First-principles data

compound & space group & method & opposite-spin valence band edge below the VBM [eV] & energy separation between the spin-up and spin-down conduction band minima [eV] \\
\hline
Ba3U2NpO9 & P-3m1 & r²SCAN+U & 3.11 & 0.54 \\
SrNiRuO6 & C2 & r²SCAN+U & 0.69 & 0.42 \\
CaFeF4 & C2/c & r²SCAN+U & 1.83 & 0.13 \\
monoclinic BaF$_{6}$Mg & C2/m & r2SCAN & 0.03 & 7.05 \\
hexagonal Ce$_{3}$CuS$_{7}$Si & P6$_{3}$ & r2SCAN & 1.02 & 0.26 \\
triclinic C$_{20}$H$_{16}$Br$_{2}$CuN$_{8}$O$_{8}$ & P-1 & r²SCAN+rVV10 & 0.03 & 0.59 \\
tetragonal CuF$_{12}$Hg$_{3}$Rb$_{4}$ & I4/mmm & r²SCAN+U & 0.10 & 0.02 \\
NaCaCrCl6 & P-31c & r²SCAN+U+rVV10 & 0.16 & 1.29 \\
PbVWO6 & C2 & r²SCAN+U & 0.28 & 0.63 \\
monoclinic F$_{7}$HgK$_{3}$ & Cm & r2SCAN & 0.28 & 4.17 \\
Ho5Re2O12 & C2/m & r2SCAN & 0.30 & 0.19 \\
orthorhombic AmCeO$_{7}$Zr$_{2}$ & Imma & r²SCAN+U & 2.68 & 1.33 \\
triclinic CoFeO$_{8}$P$_{2}$ & P1 & r²SCAN+U & 0.01 & 0.16 \\
CePuCl6 & P-6 & r²SCAN+U & 1.40 & 1.38 \\
triclinic O$_{24}$P$_{6}$VW$_{3}$ & P1 & r²SCAN+U & 2.04 & 0.54 \\
trigonal Cl$_{8}$CrGe$_{2}$Tl & P-3 & r²SCAN+U+rVV10 & 0.17 & 0.87 \\
trigonal BaCaF$_{6}$V & P-31c & r²SCAN+U & 5.16 & 0.19 \\
K2SrMnF6 & P21/c & r²SCAN+U & 3.19 & 0.28 \\
monoclinic Cr$_{3}$CuO$_{16}$P$_{4}$ & Pm & r²SCAN+U & 0.54 & 1.46 \\
monoclinic AcF$_{7}$Ir & P2$_{1}$ & r2SCAN & 0.26 & 2.52 \\
orthorhombic Ba$_{2}$CeInSe$_{5}$ & Cmc2$_{1}$ & r²SCAN+rVV10 & 1.37 & 0.02 \\
Mg2CrV3O8 & R-3 & r²SCAN+U & 1.21 & 0.72 \\
LiMoBr6 & C2/m & r²SCAN+U+rVV10 & 0.10 & 1.55 \\
CoPdF6 & R-3 & r²SCAN+U & 0.62 & 0.03 \\